{"formula": "Mg9InSn2", "sg": "P4/mmm, #123", "xc": "DFT (r2SCAN)", "colour CIELAB (L*)": 90, "colour CIELAB (a*)": -1, "colour CIELAB (b*)": 1, "colour CIELAB (C*)": 1}
{"formula": "Ca4GeN4", "sg": "P-1, #2", "xc": "DFT (r2SCAN)", "electronic permittivity": 5.51, "ionic permittivity": 10.6, "refractive index": 2.35, "birefringence": 0.073, "reflectance below the gap": 0.162, "electronic polarisability [Å³ per formula unit]": 19.6}
{"formula": "CrMn2Zn", "sg": "Fm-3m, #225", "xc": "DFT (r2SCAN)", "states at the Fermi level per eV per atom of its element (Cr 3d)": 0.47, "states at the Fermi level per eV per atom of its element (Mn 3d)": 0.32, "states at the Fermi level per eV per atom of its element (Zn 3d)": 0.012}
{"formula": "Cu2NiGeTe4", "sg": "I-42m, #121", "xc": "r²SCAN+rVV10", "quadrupole coupling size (Ni) [MHz]": 1.89, "highest NQR line (Ni) [MHz]": 0.943, "field gradient Vzz (Ge) [×10²¹ V/m²]": 0.24, "field gradient's asymmetry (Ge)": 0.00, "quadrupole coupling size (Ge) [MHz]": 1.12, "highest NQR line (Ge) [MHz]": 0.187}